Calculated properties

Crystal; Space group; System; Functional; Remark; E_f [eV atom⁻¹]; experimental value
TiTcH; P4/mmm; -; r²SCAN; -; -0.3; -
TlF; Cmcm, orthorhombic; -; r2SCAN+rVV10; -; -1.9; TlF (Pbcm): formation enthalpy -324.6 kJ/mol (298 K)
Al₂RhTi; P-6m2, hexagonal; -; WC; doubtful: it includes the strain energy of another functional's geometry; -0.5; -
Sn₃PbO₈; P2₁/c, monoclinic; -; r2SCAN+rVV10; -; -1.7; -
LaLi₃; Pm-3m, cubic; -; PET-OMAD-S (machine-learned potential); -; 0.3; -
Zn₃Ru₂La; P6/mmm, hexagonal; -; r²SCAN; -; -0.2; -
InTl₂; I4/mmm, tetragonal; -; r²SCAN; -; 0.0; -
WZn₃O₆; R3, rhombohedral; -; HSE; -; -1.7; -
YBC; Cmcm, orthorhombic; -; r²SCAN; -; -0.6; -
Na8Cd3S7; R3; -; r²SCAN; -; -1.1; -
Bi₂Po₂Te; R-3m, rhombohedral; -; r2SCAN+D4; -; -0.2; -
YCuAs2; P4/nmm; -; GGA-PBEsol; -; -0.9; -
ScLaO₃; R-3c, rhombohedral; -; r²SCAN; -; -3.8; -
Mg₂LaSi₂; P4/mmm, tetragonal; -; r²SCAN; -; -0.5; -
MgIrY; Imma, orthorhombic; -; rev-vdW-DF2; doubtful: it includes the strain energy of another functional's geometry; -0.5; -
Ba₄Se₃S; Pm-3m, cubic; -; GGA-PBEsol; -; -2.1; -
Ag₃TeCl; R3, rhombohedral; -; r2SCAN+rVV10; -; -0.3; -
Sr2ThP2; R-3m; -; r2SCAN+rVV10; -; -1.3; -
L1₂-ordered Pd₃Ag; -; -; PET-OMAD-S (machine-learned potential); -; 0.0; -
SnGe₃SSe₃; R3m, rhombohedral; sheet, layer count 1; r2SCAN+rVV10; doubtful: it includes the strain energy of another functional's geometry; -0.2; -
Pd₃Pt₃GeSi₂; Amm2, orthorhombic; -; PET-MAD-S 1.6 (machine-learned potential); -; -0.6; -
Ga₆S₇; P3m1, trigonal; -; r²SCAN; -; -0.8; -
TiO₅Se; P2₁2₁2₁, orthorhombic; -; r2SCAN+rVV10; -; -1.8; -
Mn₄CdLa₃O₁₂; R-3c, rhombohedral; -; r2SCAN+U; -; -2.7; -